| compound | symmetry | functional | result |
|---|---|---|---|
| C8H4N2 | P2_1/c | HSE06+D3 | unit cell volume 319.5 Å³; number of formula units Z 2 |
| barium copper sulfide BaCu2S3 | Cmcm | PET-OMat-S (machine-learned potential) | unit cell volume 503.1 Å³; number of atoms in the cell 24; volume per atom 20.96 Å³ |
| KNaFeO5P | P2_1/m | r²SCAN | unit cell volume 287.1 Å³; number of atoms in the cell 18; volume per atom 15.95 Å³ |
| Li-Pd-Al compound LiPd2Al4 | R-3m | r²SCAN | volume of the unit cell (hexagonal axes, 21 atoms) 321.3 Å³ |
| InAl2P3 | Cmc21 | r²SCAN | unit cell volume 530.4 Å³; number of atoms in the cell 24; volume per atom 22.10 Å³ |
| Fe-Rh-Ir compound Fe4Rh3Ir | Pmmm | r²SCAN | conventional cell volume (8 atoms) 107.6 Å³; volume per atom 13.45 Å³ |
| Ba-Ir-Sn compound BaIr2Sn2 | I4/mmm | r²SCAN | cell volume V (10 atoms) 240.9 Å³ |
| Bi2MnSnS6 | C2/m | r²SCAN+rVV10 | conventional cell volume 439.2 Å³; number of atoms in the cell 20; volume per atom 21.96 Å³ |
| Cd3Sn2S3Se2 | Imm2 | HSE | cell volume V 605.0 Å³; number of atoms in the cell 20 |
| magnesium gallium tin arsenide MgGa2SnAs4 | I-4 | r²SCAN+rVV10 | cell volume V 396.6 Å³; number of formula units Z 2 |
| thallium mercury telluride Tl2Hg3Te4 | C2/c | r²SCAN | unit-cell volume (36 atoms) 1227 Å³ |
| Cu2BeBS4 | I-4 | GGA-PBE | unit cell volume (16 atoms) 243.5 Å³ |
| Zn3Sb2P4 | P-43m | MACE-MPA-0 (machine-learned potential) | unit-cell volume (9 atoms) 215.5 Å³ |
| LaSi3O2 | P-3m1 | r²SCAN | unit cell volume 214.4 Å³; number of formula units Z 2; volume per atom 17.87 Å³ |
| thallium copper nickel chloride Tl2CuNiCl6 | P4/mmm | r²SCAN+U | unit cell volume (10 atoms) 225.9 Å³ |
| magnesium platinum arsenide Mg3Pt3As4 | P-43m | PET-OMat-S (machine-learned potential) | unit cell volume (10 atoms) 216.4 Å³ |
| silver plumbite | C2/c | MACE-MPA-0 (machine-learned potential) | unit cell volume 375.4 Å³; number of formula units Z 4; volume per atom 18.77 Å³ |
| Cd2NiO4H2 | R-3m | HSE | unit cell volume (hexagonal axes, 27 atoms) 280.0 Å³ |
| magnesium aluminum selenide Mg2Al2Se5 | P-3m1 | PET-MAD-S 1.6+D3(BJ) (machine-learned potential) | volume of the conventional unit cell (Z = 1) 205.7 Å³ |
| AlB5N6 | P-62m | PBE+D3(BJ) | volume of the conventional unit cell (12 atoms) 114.4 Å³; volume per atom 9.536 Å³ |
| Zn-Ni-In compound ZnNi2In | P6_3/mmc | SevenNet-0 (machine-learned potential) | unit cell volume (Z = 2) 116.7 Å³; volume per atom 14.59 Å³ |
| calcium scandium niobium oxide CaSc2NbO6 | R32 | GGA-PBE | conventional cell volume (hexagonal axes, Z = 3) 381.7 Å³; volume per atom 12.72 Å³ |
| gallium orthoniobate | P2/m | PBE+D3(BJ) | unit cell volume 75.02 Å³; number of formula units Z 1 |
| Pd7SrSb2P2 | C2/m | r²SCAN | unit cell volume 453.8 Å³; number of formula units Z 2; volume per atom 18.91 Å³ |
| aluminum ruthenium oxide Al5RuO9 | P321 | r²SCAN | unit cell volume 265.2 Å³; number of atoms in the cell 30 |
| C54 niobium disilicide | Fddd | HSE | unit-cell volume 348.9 Å³; number of atoms in the cell 24 |
| copper aluminum telluride Cu2Al4Te7 | C2 | r²SCAN | cell volume V (Z = 2) 760.8 Å³ |
| Bi2Sb2STe5 | Pm | PET-MAD-S 1.6+D3(BJ) (machine-learned potential) | unit cell volume 323.4 Å³; number of formula units Z 1 |
| Mn-Fe-Ir compound Mn2FeIr9 | P4/mmm | r²SCAN | unit cell volume (12 atoms) 166.7 Å³; volume per atom 13.89 Å³ |
| Pt4Ag3 | I4/mmm | HISS | unit-cell volume 223.6 Å³; number of formula units Z 2 |
| Al2GaIn2P3Sb2 | C2 | SevenNet-0+D3(BJ) (machine-learned potential) | conventional cell volume 1017 Å³; number of formula units Z 4 |
| LiIrS2 | P-3m1 | r²SCAN+D3(BJ)-ATM | unit cell volume (4 atoms) 62.41 Å³ |